First-principles data

Compound, Symmetry, Functional, "Volume of the unit cell (hexagonal axes, 60 atoms) [Å³]"
rhombohedral MgNiTc2O6, "R32, No. 155", r2SCAN+U, 631.8